Simulation summary

With r²SCAN+rVV10, we obtain for La3YBi5 (P63/mcm) an electrons per atom (filled shells, Bi 6p) of 3.5 and a band centre from the Fermi level (filled shells, Bi 6p) of -2.04 eV.